BaZn(BO₃)F [P6̄], O_{F} center / r2SCAN with HSE06 band edges / unpaired-spin count for q = +1 0.00 / unpaired-spin count for q = 0 1 / unpaired-spin count for q = -1 0.00
BaCa₂MgSi₂O₈ [P3̄], Al_{Si} center / r2SCAN with HSE06 band edges / donor level (+1/0) above E_v 0.08 eV / donor level (+1/0) below E_c 6.86 eV / acceptor level (0/−1) above E_v 1.37 eV / acceptor level (0/−1) below E_c 5.56 eV
δ-RbPbI₃ / r2SCAN+rVV10 / hull distance 0.0 meV atom⁻¹ / atomization energy per atom 2.81 eV per atom / density 5.28 g/cm³ / formation energy with SOC -1.095 eV per atom
CoPd₇ [Fm3̄m], same cell size and shape as CoFe₇ / DFT (PBEsol) / compression modulus 928 GPa
K6HgSe4 [P63mc] / r2SCAN+rVV10 shifted to the HSE06 gap / refractive index at 589 nm (E ⊥ c) 2.22 / c-axis refractive index at 589 nm 2.24
Sc₄GaC₂Sb [P6̄m2] / HSE06 hybrid DFT / ΔE_f -0.79 eV per atom
Mg₄Rh₇Sb₆ [Im3̄m] / r2SCAN meta-GGA / plasma energy ħω_p 2.44 eV / r.m.s. Fermi speed 3.78 ×10⁵ m/s / bulk resistivity × electron mean free path 34.0 ×10⁻¹⁶ Ω m²
Ag6Al [R-3] / r2SCAN meta-GGA / reflectivity at 450 nm 57 % / reflectivity at 550 nm 85 % / reflectivity at 633 nm 91 % / reflectivity at 650 nm 91 %
CaMg5Bi4 [P-3m1], at 300 K / r2SCAN+rVV10 / phonon frequency at which cumulative κ_lat reaches 50% of the total 36 cm-1 / phonon frequency at which cumulative κ_lat reaches 90% of the total 78 cm-1
ordered Ga₀.₈₇₅Al₀.₁₂₅As [F4̄3m], for T = 300 K / r2SCAN meta-GGA / κ_ph 33 W/m-K / isotopically pure lattice thermal conductivity 34 W/m-K / phonon thermal conductivity for a grain size of 100 nm 12 W/m-K / lattice thermal diffusivity 20 mm²/s / isochoric volumetric heat capacity 1.68 MJ/(m³ K) / heat-capacity-weighted anharmonic linewidth-to-frequency ratio in percent 0.40
Na3TmSi2O7 [P63] / r2SCAN meta-GGA / Tm 5d orbital occupancy per atom 1.2 / Tm 5d-band center vs. VBM (occupied states) -2.55 eV / Si 3p orbital occupancy per atom 0.9 / Si 3p-band center vs. VBM (occupied states) -3.51 eV / O 2p orbital occupancy per atom 5.2 / O 2p-band center vs. VBM (occupied states) -1.94 eV
BiAsTe₃ [P2₁/m], (1 0 2̄)-oriented surface, top layer Te, then BiTe, As and Te / r2SCAN+rVV10 / outward displacement of the outermost Te atoms relative to the slab centre 0.21 Å